{"compound": "tetragonal Cs2EuCl4", "space_group": "I4/mmm, tetragonal", "method": "r²SCAN+rVV10", "electrons per atom (filled shells, Cs 5p)": 6.0, "band centre from the valence band top (filled shells, Cs 5p) [eV]": -10.53, "electrons per atom (filled shells, Eu 5d)": 1.0, "band centre from the valence band top (filled shells, Eu 5d) [eV]": -5.81, "electrons per atom (filled shells, Eu 4f)": 7.0, "band centre from the valence band top (filled shells, Eu 4f) [eV]": -0.11}
{"compound": "monoclinic MnNbRhSe4", "space_group": "Cm, monoclinic", "method": "r²SCAN", "electrons per atom (filled shells, Mn 3d)": 5.4, "band centre from the Fermi level (filled shells, Mn 3d) [eV]": -3.46, "electrons per atom (filled shells, Rh 4d)": 8.1, "band centre from the Fermi level (filled shells, Rh 4d) [eV]": -2.88, "electrons per atom (filled shells, Nb 4d)": 4.1, "band centre from the Fermi level (filled shells, Nb 4d) [eV]": -3.37}
{"compound": "BaYbFe4O7", "space_group": "P21", "method": "r²SCAN+U", "electrons per atom (filled shells, Ba 5p)": 5.9, "band centre from the valence band top (filled shells, Ba 5p) [eV]": -12.75, "electrons per atom (filled shells, Yb 5d)": 1.2, "band centre from the valence band top (filled shells, Yb 5d) [eV]": -4.54, "electrons per atom (filled shells, Yb 4f)": 13.2, "band centre from the valence band top (filled shells, Yb 4f) [eV]": -1.67}
{"compound": "tetragonal VPt12In3", "space_group": "P4/mmm, tetragonal", "method": "r²SCAN", "electrons per atom (filled shells, In 5p)": 2.1, "band centre from the Fermi level (filled shells, In 5p) [eV]": -4.76}
{"compound": "monoclinic Sr3PdSi2", "space_group": "P21/c, monoclinic", "method": "r²SCAN", "electrons per atom (filled shells, Pd 4d)": 9.5, "band centre from the valence band top (filled shells, Pd 4d) [eV]": -2.93, "electrons per atom (filled shells, Si 3p)": 3.8, "band centre from the valence band top (filled shells, Si 3p) [eV]": -1.76}
{"compound": "tetragonal BaMgRhGa2", "space_group": "P4/mmm, tetragonal", "method": "r²SCAN", "electrons per atom (filled shells, Ga 4p)": 2.4, "band centre from the Fermi level (filled shells, Ga 4p) [eV]": -2.47}
{"compound": "monoclinic Zn2MnPd2O8", "space_group": "C2/m, monoclinic", "method": "r²SCAN", "electrons per atom (filled shells, O 2p)": 5.0, "band centre from the valence band top (filled shells, O 2p) [eV]": -3.54}
{"compound": "monoclinic C7H4FO5PZn2", "space_group": "P21/c, monoclinic", "method": "r²SCAN+rVV10", "electrons per atom (filled shells, P 3p)": 1.3, "band centre from the valence band top (filled shells, P 3p) [eV]": -5.53, "electrons per atom (filled shells, O 2p)": 5.0, "band centre from the valence band top (filled shells, O 2p) [eV]": -3.23, "electrons per atom (filled shells, F 2p)": 5.8, "band centre from the valence band top (filled shells, F 2p) [eV]": -3.71}